Calculated properties

Compound & Space group & System & Functional & Remark & Result & measured \\
\hline
orthorhombic ThBeN2 & Cmcm & - & DFT (r2SCAN) & - & energy above the ground-state hull 21 meV atom⁻¹; cohesive energy 6.39 eV per atom; density ρ 9.47 g/cc; E_form (SOC) -1.559 eV per atom & ThBeN2 (hexagonal): density 9.464 g/cm³ (X-ray density) \\
trigonal ScAgSe2 & P-3m1 & Se vacancy, in the growth that favours it most & r2SCAN with HSE06 band edges & further charges may be stable & charge-state +2 formation energy (E_F at the VB maximum) 1.34 eV; charge-state +1 formation energy (E_F at the VB maximum) 1.94 eV; charge-state 0 formation energy (E_F at the VB maximum) 2.20 eV & - \\